Computed values

r2SCAN+rVV10 run on F-43m AlAs(110) on Fd-3m ZnCr2O4(110) finished: ideal work of separation = 1.87 J/m², shortest interatomic distance across the interface = 1.83 angstrom, interfacial dipole energy = 0.44 eV
r2SCAN+rVV10 run on Imm2 Cu2GeTe3(010) on F-43m CdS(110) (remark: this method failed a lab check: work of separation) finished: ideal work of separation = 1.01 J/m²
r2SCAN+rVV10 run on tetragonal CdSnP₂ (100)/chalcopyrite MgGeP₂ (001) stack finished: work of separation W_sep = 2.58 J/m², shortest interatomic distance across the interface = 2.28 angstrom, dipole at the interface = -0.01 eV
r2SCAN+rVV10 run on tetragonal Ta₅Si₃ (101)/tetragonal Mo₅Si₃ (101) stack finished: ideal work of separation = 5.93 J/m², shortest interatomic distance across the interface = 2.50 angstrom, interfacial contact potential = -0.536 eV
r2SCAN+rVV10 run on Fm-3m CaF2(111) on R-3m Sb2Te3(0001) finished: ideal work of separation = 0.21 J/m², shortest interatomic distance across the interface = 3.25 angstrom, interfacial dipole energy = -0.16 eV
r2SCAN+rVV10 run on I-42d ZnCN2(100) on I-42d CdGeAs2(110) finished: ideal work of separation = 0.49 J/m², shortest interatomic distance across the interface = 1.96 angstrom, interfacial dipole energy = 0.18 eV
r2SCAN+rVV10 run on rutile IrO₂ (110)/trirutile ZnSb₂O₆ (100) stack, coincidence cell 3 (remark: this method failed a lab check: work of separation) finished: ideal work of separation = 1.43 J/m²
r2SCAN+rVV10 run on cubic TiN (100)/α-Ti₃AlC₂ (0001) stack finished: ideal work of separation = 2.91 J/m², shortest interatomic distance across the interface = 2.13 angstrom, interfacial contact potential = -1.93 eV